[HSE06] CsAsCl4 (P2_1): calculated energy band gap = 3.71 eV
[RS-DDH] ThO2 (Fm-3m), -0.75% uniaxial strain along [111]: calculated energy band gap = 6.49 eV; vs expt.: unstrained ThO2 (Fm-3m): band gap 5.75 eV
[HSE06] Rh2Te (P-62m): calculated energy band gap = 0.00 eV; vs expt.: Rh2Te (phase not stated): band gap 0 eV (a metal, no gap)
[HSE06] ZnSe (P3m1): calculated energy band gap = 2.45 eV; vs expt.: ZnSe (F-43m): band gap 2.6 eV (300 K)
[PBEsol] Ni3Cu5 (P4mm): calculated energy band gap = 0.00 eV
[DD-r2SCANH] Ge2N2O (Cmc21), +1.12% shear strain between [100] and [010]: calculated energy band gap = 5.51 eV
[HSE06] PdBe16Sn8Ge7As32 (P2): calculated energy band gap = 0.00 eV
[HSE06] Li3AgGe2O6 (P2_1): calculated energy band gap = 2.97 eV
[r2SCAN+U] BeCr2PaO6 (P1): calculated energy band gap = 1.45 eV
[r²SCAN] MgMnCo4Au2N2 (I4/mmm): calculated energy band gap = 0.00 eV
[WC] Li3N (Pm-3m): calculated energy band gap = 0.84 eV; vs expt.: Li3N (P6/mmm): band gap 2.2 eV (300 K)
[TASK] Rb2PdPtO4 (C2), C2-ordered: calculated energy band gap = 0.00 eV
[r²SCAN] SrGeP2 (C2/c): calculated energy band gap = 1.20 eV
[HSE06] Tl5AsS4 (C2/m): calculated energy band gap = 0.61 eV
[LDA] ordered Hg0.25Zn0.75S (P3m1), (11-20)-oriented surface, slab thickness = 5.8 Å: calculated energy band gap = 2.01 eV
[HSE06] CsZnMnCl5 (C2/c): calculated energy band gap = 4.93 eV